crystal & space group & system & method & remark & E_f(q = -1, EF = E_VBM) [eV] & E_f(q = -2, EF = E_VBM) [eV] \\
\hline
monoclinic SnPtCa2O6 & P2_1/c, No. 14 & V_Ca, in the growth environment that most promotes this defect & r2SCAN with HSE06 band edges & further charges may be stable & 4.55 & 5.28 \\